Calculated properties

## MnCoNi₂ (Pmmm, no. 47)
MEAM (force field) results
polycrystalline shear modulus in the Voigt-Reuss-Hill approximation: 72.23 GPa
Hill Young's modulus EH: 191.4 GPa
νH: 0.325
vL (polycrystal): 5.726 km s⁻¹
transverse elastic wave velocity in the polycrystal: 2.918 km s⁻¹
θD^el: 433.6 K

## BaSrHfS₄ (Cmmm, no. 65)
rVV10 results
remark: doubtful: it includes the strain energy of another functional's geometry
ΔHf: -2.05 eV/atom

## (112̄0) BaCaPt₂Ga₂ surface (P3̄m1, no. 164), thickness t = 8.8 Å
vdW-DF results
remark: doubtful: it includes the strain energy of another functional's geometry
surface energy γ: 0.84 J m⁻²

## K₂NpBr₂Cl₄ (C2/m, no. 12)
r2SCAN+rVV10 results
magnetization M: 0.33 μB per atom

## tetragonal MoO₂(101)/NbSb₂(201̄) stack
r2SCAN+rVV10 results
work of separation per unit area: 1.18 J m⁻²
minimum interfacial distance: 2.04 Å

## (100) Hf₂Ti₂N₃ surface (C2/m, no. 12), terminated by a half layer of N, with Hf beneath
r2SCAN results
half the trace of the surface stress tensor (tensile positive): 0.1 N/m

## Ba₂Sr₃CaS₆ (C2/m, no. 12)
r2SCAN+rVV10 and r2SCAN results
strongest IR peak position: 153 cm^-1
band strength A of the most intense IR absorption: 728 km/mol
ΣI_IR: 4494 km/mol
maximum polar LO phonon wavenumber: 294 cm^-1

## In₅GaBi (P4/mmm, no. 123)
r2SCAN results
closest In–Ga contact distance: 2.94 Å
closest In–Bi contact distance: 3.22 Å

## YInO₃(101̄0)/Lu₂SiO₅(101̄) stack
r2SCAN+rVV10 results
work of separation per unit area: 2.31 J m⁻²
minimum interfacial distance: 2.14 Å
interfacial dipole: -1.63 eV

## Au₁₄ZnGa (Cmmm, no. 65)
r2SCAN results
atomic volume: 17.2 A^3/atom

## Ge₄SeS₃ (P1̄, no. 2), vacancy on the S sublattice (V_S), Wyckoff site 2i, x = 0.3, y = 0.81, z = 0.85
r2SCAN+rVV10 with HSE06 band edges results
remark: further charges may be stable
ZPL energy for electron capture by the -1 charge state: 0.85 eV
mean phonon energy of the q → q − 1 electron-capture transition with q = -1: 18 meV

## Pt₉Al₂Ga (P3̄m1, no. 164)
SCAN+rVV10 results
electronic density of states near the Fermi level (within about 0.4 eV): 0.454 states/eV per atom